Simulation summary

When Ca3 O8 P1 Sb1 [R3m] is calculated with GGA-PBEsol, the volume of the unit cell (hexagonal axes, Z = 3) is 507.7 Å³ and the volume per atom is 13.02 Å³.